V3Sn deposited on diamond(100) by r2SCAN with HSE06 band edges (remark: this method failed its lab check) -> n-SBH 3.77 eV, p-SBH 1.53 eV
N in place of Si at the interface of C54-TiSi2(311) on Si(111), 1.3×10¹⁴ per cm² by r2SCAN (remark: another sort of site lies lower; an idealized interface; this method failed its lab check) -> n-type Schottky barrier height 0.24 eV, barrier height for hole injection from the contact 0.54 eV
TaSi2 deposited on Ga2AsP(110) by r2SCAN with HSE06 band edges (remark: this method failed a lab check: a barrier's change between two contacts on one III–V crystal; this method failed a lab check: a barrier's change between two nitrides or other such compounds on Si or Ge) -> n-SBH 1.07 eV, p-SBH 0.74 eV
Al_Si substitutional impurity at the PtSi(001)∥Si(001) interface, 0.84×10¹⁴/cm² by HSE06 (remark: an idealized interface; the same calculation in r2SCAN failed its lab check) -> n-type Schottky barrier height 0.85 eV, barrier height for hole injection from the contact 0.30 eV
AuPb2 deposited on 3C-SiC(100) by r2SCAN with HSE06 band edges (remark: this method failed its lab check) -> n-SBH 0.44 eV, p-SBH 1.79 eV
Sr deposited on 6H-SiC(0001) by r2SCAN with HSE06 band edges (remark: this method failed its lab check) -> n-SBH 1.04 eV, p-SBH 1.87 eV
Au(111) [Fm-3m]/Sr4As2O(001) [I4/mmm] Schottky contact by r2SCAN+rVV10 with HSE06 band edges (remark: this method failed a lab check: a barrier's change between two metals on one substrate) -> n-SBH 0.85 eV, p-SBH 0.90 eV
Nb deposited on Ge(110) by r2SCAN with HSE06 band edges -> n-SBH 0.660 eV, p-SBH -0.00724 eV
Hf(10-11) [P6_3/mmc]/AlGaAs2(100) [P-4m2] [zincblende (110)] Schottky contact by r2SCAN+rVV10 with HSE06 band edges (remark: this method failed a lab check: a barrier's change between two metals on one substrate) -> n-SBH 0.644 eV, p-SBH 1.11 eV
PrMg(100) [Pm-3m]/ZnGa2Te4(100) [I-4] Schottky contact by r2SCAN+rVV10 with HSE06 band edges (remark: this method failed a lab check: a barrier's change between two metals on one substrate; 4f levels left out) -> n-SBH 0.63 eV, p-SBH 0.91 eV
MoIr deposited on Ge(110) by r2SCAN with HSE06 band edges (remark: this method failed its lab check) -> n-SBH 0.47 eV, p-SBH 0.18 eV
Bi(01-15) [R-3m]/Bi2O2Se(101) [I4/mmm] Schottky contact by r2SCAN+rVV10 with HSE06 band edges (remark: this method failed a lab check: a barrier's change between two metals on one substrate) -> n-SBH 0.00345 eV, p-SBH 0.945 eV
NbPd3 deposited on GaAs(110) by r2SCAN with HSE06 band edges (remark: this method failed its lab check) -> n-SBH 0.56 eV, p-SBH 0.66 eV
LuS(100) [Fm-3m]/NaCl(100) [Fm-3m] Schottky contact, lattice match 2 by r2SCAN+rVV10 with HSE06 band edges (remark: this method failed a lab check: a barrier's change between two metals on one substrate) -> n-SBH 0.770 eV, p-SBH 5.92 eV
monolayer α-In2Se3 (tetrahedral In down) on Ti3C2Cl2 by r2SCAN+rVV10 with HSE06 band edges (remark: this method failed a lab check: a barrier's change between two contacts, against spectra) -> n-SBH 0.382 eV, p-SBH 1.156 eV
Pb(111) on a Ti-terminated CaTiO3(010) (orthorhombic perovskite type) substrate by r2SCAN+rVV10 with HSE06 band edges -> n-SBH 0.38 eV
amorphous Al0.9Si0.1O0.94N0.4 on GaN by r2SCAN with hybrid band edges (remark: a learned potential made the glass; this method failed a lab check: barrier for electrons) -> E_c(Al0.9Si0.1O0.94N0.4) - E_c(GaN) 2.246 eV
Re3B on diamond(001) by r2SCAN with HSE06 band edges (remark: this method failed its lab check) -> n-SBH 4.31 eV, p-SBH 0.98 eV
Nb3Ge on Ge(110) by r2SCAN with HSE06 band edges -> n-SBH 0.53 eV, p-SBH 0.13 eV
V3B4(001) [Immm]/Si3N4(10-10) [P6_3/m] Schottky contact by r2SCAN+rVV10 with HSE06 band edges (remark: this method failed a lab check: a barrier's change between two metals on one substrate) -> n-SBH 3.25 eV, p-SBH 2.54 eV
TiNi deposited on Ge(111) by r2SCAN with HSE06 band edges (remark: this method failed its lab check) -> n-SBH 0.44 eV, p-SBH 0.22 eV
single-layer GaTe/HfTe2 by r2SCAN+rVV10 with HSE06 band edges (remark: this method failed a lab check: a barrier's change between two contacts, against spectra) -> n-SBH 1.27 eV, p-SBH 0.854 eV
Pt(100) [Fm-3m]/ZnO(10-10) [P6_3mc] Schottky contact by r2SCAN+rVV10 with HSE06 band edges (remark: this method failed a lab check: a barrier's change between two metals on one substrate) -> n-SBH 0.640 eV, p-SBH 1.88 eV; vs experiment: Pt on ZnO: Schottky barrier for electrons = 0.75 eV (300 K, vacuum cleaved, photoresponse)
single-layer SnSe/CuZn(110) by r2SCAN+rVV10 with HSE06 band edges (remark: this method failed a lab check: a barrier's change between two contacts, against spectra) -> n-SBH 0.719 eV, p-SBH 0.826 eV
interfacial Sn occupying an Ge-or-Si site in the Ti5Si3(0001)/Si0.5Ge0.5(111) contact, 1.88×10¹⁴/cm² by HSE06 (remark: another sort of site lies lower; an idealized interface; the same calculation in r2SCAN failed its lab check) -> n-type Schottky barrier height 0.55 eV, barrier height for hole injection from the contact 0.37 eV
TiSi2(021) [Cmcm]/Y2O3(110) [Ia-3] Schottky contact by r2SCAN+rVV10 with HSE06 band edges (remark: this method failed a lab check: a barrier's change between two metals on one substrate) -> n-SBH 1.48 eV, p-SBH 4.20 eV
Ag(111) on a ZrO2(111) (baddeleyite structure) substrate by r2SCAN+rVV10 with HSE06 band edges -> n-SBH 1.35 eV
Os(10-10) [P6_3/mmc]/Na2PtO2(011) [Immm] Schottky contact by r2SCAN+rVV10 with HSE06 band edges (remark: this method failed a lab check: a barrier's change between two metals on one substrate) -> n-SBH 2.37 eV, p-SBH 0.81 eV
Pt(111) on an In2O3(110) (bixbyite structure) substrate by r2SCAN+rVV10 with HSE06 band edges -> n-SBH 0.21 eV
NbN deposited on c-BN(001) by r2SCAN with HSE06 band edges (remark: this method failed its lab check) -> n-SBH 3.61 eV, p-SBH 2.17 eV
YIn deposited on H-terminated diamond(100) by r2SCAN with HSE06 band edges (remark: this method failed its lab check) -> n-SBH 4.42 eV, p-SBH 0.88 eV
PtGe(001) [Pnma]/Si3N4(10-10) [P6_3/m] Schottky contact by r2SCAN+rVV10 with HSE06 band edges (remark: this method failed a lab check: a barrier's change between two metals on one substrate) -> n-SBH 3.98 eV, p-SBH 1.81 eV